1. NbCoNi$_{4}$ in F-43m: r2SCAN cell volume V (24 atoms) 282.2 Å³
2. CuAl2-type Ta$_{2}$Ni in I4/mcm: SevenNet-l3i5 (machine-learned potential) unit cell volume (Z = 4) 188.9 Å³, volume per atom 15.74 Å³
3. SnGe in Cm: PET-OMAD-S (machine-learned potential) cell volume V 687.4 Å³, number of formula units Z 12
4. WTi$_{3}$Si$_{4}$ in Pm: PET-MAD-S 1.6 (machine-learned potential) unit cell volume 115.3 Å³, number of atoms in the cell 8, volume per atom 14.42 Å³
5. MgHgS$_{2}$ in P3m1: PET-OMAD-S (machine-learned potential) cell volume V 95.49 Å³, number of formula units Z 1
6. BaGeF$_{6}$ (barium fluorogermanate) in R-3m: r2SCAN unit cell volume (hexagonal axes) 331.7 Å³, number of atoms in the cell 24
7. K$_{2}$Cu in P6/mmm: r2SCAN volume of the conventional unit cell 107.8 Å³, number of formula units Z 1
8. Co$_{2}$FeAl in P4/mmm: r2SCAN unit cell volume 45.64 Å³, number of atoms in the cell 4
9. LiTlSe$_{2}$ in I-42d: r2SCAN unit cell volume 436.7 Å³, number of atoms in the cell 16, volume per atom 27.29 Å³
10. Cr$_{2}$F$_{5}$ (dichromium pentafluoride) in Cmmm: r²SCAN+U unit cell volume 966.6 Å³, number of atoms in the cell 28
11. SnSb$_{2}$TeSe$_{3}$ in P1: r²SCAN+rVV10 unit cell volume (21 atoms) 602.0 Å³
12. PbZn$_{3}$SSe$_{3}$ in Pmm2: PBEsol volume of the conventional unit cell 197.7 Å³, number of atoms in the cell 8
13. AgAuGaBO$_{4}$ in I-4: SevenNet-l3i5 (machine-learned potential) volume of the unit cell 189.2 Å³, number of formula units Z 2
14. Cd3In2SnO8 in Cm: LAK cell volume V (Z = 2) 413.1 Å³
15. BiSeBr (bismuth selenide bromide) in Pnma: r²SCAN+rVV10 cell volume (12 atoms) 392.8 Å³, volume per atom 32.73 Å³
16. Ta$_{2}$Nb$_{2}$Ru in I4/mmm: r2SCAN conventional cell volume 169.8 Å³, number of formula units Z 2, volume per atom 16.98 Å³
17. Li$_{2}$PtSn in F-43m: vdW-DF2 unit-cell volume (Z = 4) 279.2 Å³, volume per atom 17.45 Å³
18. IrCoNi2Si4 in Pm: PBE unit cell volume 102.0 Å³, number of formula units Z 1
19. Hg27AsS26 in F-43m: HSEsol volume of the conventional unit cell 5422 Å³, number of atoms in the cell 216, volume per atom 25.10 Å³
20. Sr$_{2}$ZrSnO$_{6}$ in Pm: PBEsol volume of the unit cell (Z = 1) 182.3 Å³
21. ordered Mg$_{0.8}$Zn$_{0.2}$O in I4/m: rigid-ion Morse (force field) unit cell volume (20 atoms) 188.6 Å³, volume per atom 9.432 Å³
22. CuAg$_{3}$I$_{4}$ in P-43m: PBEsol cell volume (8 atoms) 252.3 Å³
23. LuAu$_{4}$ in I4/m: PBEsol cell volume (Z = 2) 180.1 Å³
24. ordered TlCl$_{0.5}$Br$_{0.5}$ in P4/mmm: LDA conventional cell volume 126.5 Å³, number of atoms in the cell 4